Mg2SeS in P-4m2; PBEsol+D3(BJ); conventional cell volume: 94.22 Å³; number of formula units Z: 1
WAg2Ba2Te5 in P-1; DFT-r2SCAN; unit cell volume: 1345 Å³; number of atoms in the cell: 40; volume per atom: 33.63 Å³
Al3BPAsSb2 in Amm2; DFT-r2SCAN; unit cell volume (Z = 2): 365.8 Å³
In3SbSeS in Cmcm; DFT-PBEsol; unit cell volume: 592.6 Å³; number of formula units Z: 4
Sn5GeSi10 in P2; PET-MAD-S 1.6 (machine-learned potential); unit-cell volume: 391.9 Å³; number of formula units Z: 1
Cu3Hg5 in P4/mmm; DFT (LDA) (remark: doubtful: it relaxed to a cell whose proportions differ from the given one's by over 8%); cell volume V: 133.3 Å³; number of atoms in the cell: 8; volume per atom: 16.67 Å³
BaHSBr in P6_3mc; DFT (LDA); conventional cell volume: 216.6 Å³; number of formula units Z: 2; volume per atom: 27.07 Å³
Ta2BaS6 in P-31m; DFT-PBEsol; cell volume: 227.9 Å³; number of atoms in the cell: 9; volume per atom: 25.32 Å³
RbCsI in R3m; vdW-DF-cx; unit cell volume (hexagonal axes): 624.8 Å³; number of atoms in the cell: 9
1T-vanadium diselenide in P-3m1; BEEF-vdW; unit-cell volume: 66.63 Å³; number of formula units Z: 1; volume per atom: 22.21 Å³
Au2SrNa in Fm-3m; DFT-PBEsol; unit cell volume: 385.1 Å³; number of formula units Z: 4
OsCuO4 in P2/c; DFT-r2SCAN; volume of the conventional unit cell (Z = 2): 125.6 Å³; volume per atom: 10.47 Å³